Computed values

With PBE+U, we obtain for K2Fe6O7 (Pnnm) a unit cell volume (30 atoms) of 429.9 Å³.
Calculations on Cd2Mg2Se3S (P1) with PET-MAD-S 1.6 (machine-learned potential) yield a unit cell volume of 207.7 Å³ and a number of formula units Z of 1.